Computed values

Q: What does DFT-r2SCAN give for Mo3W (Pm-3n)?
A: The volume of the unit cell (8 atoms) is 127.6 Å³ and the volume per atom is 15.95 Å³.

Task: estimate the DFT-r2SCAN result for PdCu2Au6 (C2/m).
Answer: conventional cell volume (18 atoms) 286.6 Å³